| Crystal | Space group | Method | Energy above hull (E_hull) [meV per atom] | Energy of cohesion [eV per atom] | Density of states at the Fermi level [per eV per atom] | Bare electronic specific heat coefficient γ [mJ/(mol K²)] | Density ρ [g/cm³] |
|---|---|---|---|---|---|---|---|
| AgCuCa2 | P2_1/m, No. 11 | r2SCAN | 19 | 2.92 | 0.57 | 5.36 | 4.13 |